Simulation summary

Ac2PBr (R-3m) was studied in r2SCAN, where its ρ$_{calc}$ equals 7.27 g/cm³, its energy relative to the most stable decomposition products equals 18 meV atom⁻¹, its atomization energy per atom equals 4.65 eV atom⁻¹ and its density of states at the Fermi level equals 0.36 per eV per atom.